Calculated properties

We ran PET-OMAD-S+D3(BJ) (machine-learned potential) on Te$_{2}$P$_{2}$S in C2/m and found that its isotropic shear modulus μ (Hill approximation) is 30.02 GPa, its VRH Young's modulus is 75.85 GPa and its Voigt-Reuss-Hill Poisson ratio ν$_{VRH}$ is 0.263.

When TiWO$_{5}$ in Cm is calculated with PET-OMat-S (machine-learned potential), the isotropic shear modulus μ (Hill approximation) is 58.13 GPa, the VRH Young's modulus is 155.2 GPa, the Voigt-Reuss-Hill Poisson ratio ν$_{VRH}$ is 0.335, the longitudinal wave speed c$_{L}$ in a polycrystal is 6.564 km s⁻¹, the isotropic aggregate V$_{S}$ is 3.267 km s⁻¹ and the Debye temperature (elastic) is 457.5 K.

When WSn3S5Se3 in Pm is calculated with rVV10, the isotropic shear modulus μ (Hill approximation) is 17.95 GPa, the VRH Young's modulus is 45.52 GPa and the Voigt-Reuss-Hill Poisson ratio ν$_{VRH}$ is 0.268.

When Sr2CaBN3 in P4/mmm is calculated with PBEsol, the isotropic shear modulus μ (Hill approximation) is 26.09 GPa, the VRH Young's modulus is 70.23 GPa, the elastic stiffness constant C$_{11}$ is 151.3 GPa, the elastic stiffness constant C$_{12}$ is 40.12 GPa and the elastic stiffness constant C$_{13}$ is 50.44 GPa.